r2SCAN+rVV10 predicts that Y3Sb2Se (P-3m1) has a hull distance of 10 meV per atom, an E_coh per atom of 5.18 eV per atom, a DOS at EF of 0.28 per eV per atom, a band-structure Sommerfeld coefficient γ_band of 3.90 mJ/(mol K²), a ρ of 5.92 g cm⁻³ and a formation enthalpy with spin-orbit coupling of -1.625 eV per atom. PBEsol+DMFT gives Pt3Ir2Co5 (P3m1) (+0.75% biaxial strain in the (0001) plane) an electronic specific-heat coefficient γ of 158.7 mJ/(mol K²).